With HSE, we obtain for a randomly substituted solid solution of (YxSc1−x)2O3 (x = 0.896) in Ia-3 a theoretical band gap with spin-orbit coupling of 5.65 eV and a theoretical least direct gap of 5.73 eV.
With r²SCAN, we obtain for LiCmO2 in P21/c a net moment of 0.00 μB per formula unit.
Calculations on the (10-14) surface of C2 Ta1 Ti1 in R-3m with r²SCAN yield a work function of 3.8 eV.
With r²SCAN, we obtain for Sn1 Ti2 Zn5 in Pbam an electrons per atom (filled shells, Ti 3d) of 3.4, a band centre from the Fermi level (filled shells, Ti 3d) of -1.41 eV, an electrons per atom (filled shells, Zn 3d) of 10, a band centre from the Fermi level (filled shells, Zn 3d) of -7.42 eV, an electrons per atom (filled shells, Sn 5s) of 1.6 and a band centre from the Fermi level (filled shells, Sn 5s) of -8.16 eV.